r2SCAN with HSE06 band edges gives v(O) in SrGeTeO6 (P312, No. 149) (growth conditions most conducive to defect formation) (remark: further charges may be stable) a ΔE_f(q = +2) with the Fermi energy at the VBM of -3.05 eV, a ΔE_f(q = +1) with the Fermi energy at the VBM of -0.91 eV and a ΔE_f(q = 0) with the Fermi energy at the VBM of 1.54 eV.

r2SCAN+rVV10 with HSE06 band edges predicts that S(i) in ordered W0.5Mo0.5S2 (P-6m2, No. 187) (growth conditions most conducive to defect formation) (remark: further charges may be stable) has a ΔE_f(q = 0) with the Fermi energy at the VBM of 3.31 eV, a ΔE_f(q = -1) with the Fermi energy at the VBM of 4.97 eV and a ΔE_f(q = -2) with the Fermi energy at the VBM of 6.16 eV.

r2SCAN with HSE06 band edges gives Fe(Al) in alpha-aluminium oxide (R-3c, No. 167) (growth conditions most conducive to defect formation) a ΔE_f(q = -1) with the Fermi energy at the VBM of 5.28 eV, a ΔE_f(q = -2) with the Fermi energy at the VBM of 12.76 eV and a ΔE_f(q = -3) with the Fermi energy at the VBM of 21.33 eV.

r2SCAN with HSE06 band edges gives N(O) in Sr3O(CO4) (I4/mcm, No. 140) (position 16l, fractional coordinates 0.12, 0.62, 0.33, optimal growth conditions for incorporating the defect) a ΔE_f(q = +1) with the Fermi energy at the VBM of 1.30 eV, a ΔE_f(q = 0) with the Fermi energy at the VBM of 2.41 eV and a ΔE_f(q = -1) with the Fermi energy at the VBM of 4.72 eV.

r2SCAN with HSE06 band edges gives Si(Ge) in ordered CaMgGe0.5Si0.5 (P4mm, No. 99) (growth conditions most conducive to defect formation) a ΔE_f(q = 0) with the Fermi energy at the VBM of -0.09 eV.

r2SCAN+rVV10 with HSE06 band edges gives Pb(Bi) in BiSb3Te6 (R-3m, No. 166) (growth conditions most conducive to defect formation) a ΔE_f(q = 0) with the Fermi energy at the VBM of 0.14 eV and a ΔE_f(q = -1) with the Fermi energy at the VBM of 0.14 eV.

r2SCAN+rVV10 with HSE06 band edges predicts that Li(Zn) in ZnBeTe2 (Pmn2_1, No. 31) (growth conditions most conducive to defect formation) has a ΔE_f(q = 0) with the Fermi energy at the VBM of 0.81 eV and a ΔE_f(q = -1) with the Fermi energy at the VBM of 0.88 eV.

r2SCAN with HSE06 band edges gives Li(Ta) in ordered LiTa0.25Nb0.75O3 (R3, No. 146) (growth conditions most conducive to defect formation) a ΔE_f(q = +2) with the Fermi energy at the VBM of 3.38 eV, a ΔE_f(q = +1) with the Fermi energy at the VBM of 3.22 eV, a ΔE_f(q = 0) with the Fermi energy at the VBM of 5.02 eV, a ΔE_f(q = -1) with the Fermi energy at the VBM of 7.17 eV, a ΔE_f(q = -2) with the Fermi energy at the VBM of 9.75 eV and a ΔE_f(q = -3) with the Fermi energy at the VBM of 11.70 eV.

r2SCAN with HSE06 band edges predicts that Li on Ga's site in ZnInGaO4 (R3m) (in the growth that favours it most) has a ΔE_f(q = +2) with the Fermi energy at the VBM of 3.06 eV, a ΔE_f(q = 0) with the Fermi energy at the VBM of 3.44 eV, a ΔE_f(q = -1) with the Fermi energy at the VBM of 3.92 eV and a ΔE_f(q = -2) with the Fermi energy at the VBM of 5.71 eV.

r2SCAN with HSE06 band edges predicts that P(In) in ordered In0.75Ga0.25P (P-43m, No. 215) (growth conditions most conducive to defect formation) has a ΔE_f(q = +2) with the Fermi energy at the VBM of -0.02 eV, a ΔE_f(q = +1) with the Fermi energy at the VBM of 0.93 eV, a ΔE_f(q = 0) with the Fermi energy at the VBM of 2.10 eV, a ΔE_f(q = -1) with the Fermi energy at the VBM of 3.68 eV and a ΔE_f(q = -2) with the Fermi energy at the VBM of 5.66 eV.

r2SCAN with HSE06 band edges predicts that Ag(Ba) in BaAgSF (P4/nmm, No. 129) (growth conditions most conducive to defect formation) has a ΔE_f(q = 0) with the Fermi energy at the VBM of 2.28 eV, a ΔE_f(q = -1) with the Fermi energy at the VBM of 2.35 eV, a ΔE_f(q = -2) with the Fermi energy at the VBM of 5.07 eV and a ΔE_f(q = -3) with the Fermi energy at the VBM of 7.93 eV.

r2SCAN with HSE06 band edges predicts that C(P) in cobalt diphosphide (P2_1/c, No. 14) (4e site at (0.16, 0.13, 0.82), most favorable growth conditions for the defect) (remark: further charges may be stable) has a ΔE_f(q = -1) with the Fermi energy at the VBM of 3.40 eV.